Within GGA-PBEsol, the cesium potassium bismuth fluoride CsK2BiF6 (R3) (on the lattice of CsRb2BiF6) (remark: without LO-TO splitting) is found to have a highest phonon wavenumber at q = 0 (without LO–TO splitting) of 401 cm^-1. the Ag-Cu compound Ag9Cu (P4/mmm) was studied in PET-OMat-S (machine-learned potential) (remark: without LO-TO splitting), where its highest phonon wavenumber at q = 0 (without LO–TO splitting) equals 179 cm^-1. Within GGA-PBEsol, the Ag-Fe-Ir compound AgFeIr2 (Fm-3m) (remark: without LO-TO splitting) is found to have a highest phonon wavenumber at q = 0 (without LO–TO splitting) of 227 cm^-1. the Fe-Pt-Co-Ni compound Fe5PtCoNi3 (P4mm) was studied in PET-OMat-S (machine-learned potential) (remark: without LO-TO splitting), where its highest phonon wavenumber at q = 0 (without LO–TO splitting) equals 275 cm^-1. Within HSE06 hybrid DFT, Pd4AuGaP (P4/mmm) (remark: without LO-TO splitting) is found to have a highest phonon wavenumber at q = 0 (without LO–TO splitting) of 331 cm^-1. the Co-Pt-Al compound CoPt2Al4 (R-3m) was studied in HSE06 hybrid DFT (remark: without LO-TO splitting), where its highest phonon wavenumber at q = 0 (without LO–TO splitting) equals 348 cm^-1. Within MACE-MPA-0 (machine-learned potential), ordered Ga0.8Al0.2Sb (Imm2) (+6.75% shear strain between [001] and [010]) (remark: without LO-TO splitting) is found to have a highest phonon wavenumber at q = 0 (without LO–TO splitting) of 291 cm^-1. Within BLYP+D3(BJ)-ATM, BeZn3Te4 (P-43m) (remark: without LO-TO splitting) is found to have a highest phonon wavenumber at q = 0 (without LO–TO splitting) of 430 cm^-1.